Computed values

## HfTi3Sn2C6 [#156]
r2SCAN results
harmonic mean of the directional hole effective masses: 0.643 m_e

## Zn2SiO4 [I-42d], Si vacancy, in the growth that favours it most
r²SCAN with HSE06 band edges results
E_f(q = -2, E_F = E_VBM): 12.20 eV
E_f(q = -3, E_F = E_VBM): 15.84 eV
E_f(q = -4, E_F = E_VBM): 19.99 eV

## FeAlTiTe4 [P3m1]
r2SCAN results
maximum magnetic moment on an individual atom: 3.35 Bohr magnetons
magnetisation μ_0M: 0.00 T
absolute DOS spin polarization at E_F: 0.00 %
magnetic energy difference ΔE = E_other − E_FM (lowest-energy other order): -106 meV per magnetic atom

## ordered Sn0.5Ge0.25Si0.25 [#122], temp. 300 K
r2SCAN results
frequency below which phonons contribute 50% of κ_L: 35 1/cm
frequency below which phonons contribute 90% of κ_L: 66 1/cm

## Ba4SrGa5Sn [P-6m2]
r2SCAN results
B_0: 34 GPa

## Sr2ZnPdO5 [#36], Vac_Zn center
r²SCAN with HSE06 band edges results
trap level E_t − E_v (1-/2-): 1.75 eV
trap depth E_c − E_t (1-/2-): 0.17 eV

## ordered Mg0.5Hg0.5O [#15]
r2SCAN results
energy separation between the two highest valence bands: 0.03 eV

## Mg2CdO3 [#131], with the lattice vectors of Mg2ZnO3
HSE06 results
calculated direct band gap: 2.929 eV

## Ti8NiAg3 [P4/mmm]
r2SCAN results
first-neighbor distance r(Ti–Ni): 2.60 Å
closest Ti–Ti contact distance: 2.79 Å
first-neighbor distance r(Ti–Ag): 2.90 Å

## luzonite-type InGa3P4 [P-43m], Ga vacancy
HSE06 results
remark: further charges may be stable
trap level E_t − E_v (3+/1+): 0.28 eV
trap depth E_c − E_t (3+/1+): 1.77 eV
trap level E_t − E_v (1+/3-): 1.13 eV
trap depth E_c − E_t (1+/3-): 0.92 eV

## Ti2PtZn2 [#139]
r2SCAN results
Neel temperature: 243 K
magnetic transition temperature from mean-field theory (MFT): 462 K
θ_CW: 371 K
magnon band width: 616 meV
maximum magnon velocity: 24 km/s

## NaCaSmBr6 [P-31c]
HSE06 results
remark: 4f levels left out
calculated minimum vertical gap between the valence and conduction bands: 5.28 eV